DFT results

| Formula | Symmetry | System | Theory | Result |
|---|---|---|---|---|
| WO<sub>9</sub>S<sub>2</sub> | No. 14 | - | HSE06 | electronic permittivity 2.71; refractive index 1.65; birefringence 0.075; reflectance below the gap 0.060; electronic polarisability 13.9 Å³ per formula unit |
| WCu<sub>2</sub>Te<sub>4</sub> | No. 121 | - | r2SCAN+rVV10 | mean Bader basin volume (Cu) 15.3 Å³; mean Bader basin volume (W) 18.4 Å³; mean Bader basin volume (Te) 36.4 Å³ |
| ZnAl<sub>2</sub>O<sub>4</sub>(100) on a Si(110) substrate, coincidence cell 3 | - | - | r2SCAN+rVV10 | shortest distance across 1.68 Å; interface dipole 1.02 eV |
| Pd<sub>3</sub>MnO<sub>8</sub> | No. 166 | - | r²SCAN | largest atomic moment 2.53 μB; magnetisation 0.00 T; lead of parallel spins over the best other order -17 meV per magnetic atom |
| PdSmSb<sub>2</sub> | No. 129 | - | r²SCAN | mean Bader basin volume (Sm) 19.3 Å³; mean Bader basin volume (Pd) 19.4 Å³; mean Bader basin volume (Sb) 29.1 Å³ |
| Fe<sub>6</sub>CuBa<sub>7</sub>F<sub>34</sub> | No. 12 | - | r2SCAN+U | site moments (Cu) -0.74 μB |
| CoSr<sub>2</sub>O<sub>3</sub>Cl | No. 11 | - | r2SCAN+U | energy above hull 7 meV/atom; density 4.80 g/cm³ |
| NbCu<sub>2</sub>AgSe<sub>4</sub> | No. 111 | gadolinium-on-silver substitution, in the growth regime where the defect forms most readily | r2SCAN+rVV10 with HSE06 band edges | formation energy with Fermi level at valence band top (charge +1) 2.15 eV; formation energy with Fermi level at valence band top (charge 0) 3.47 eV; formation energy with Fermi level at valence band top (charge -1) 5.34 eV |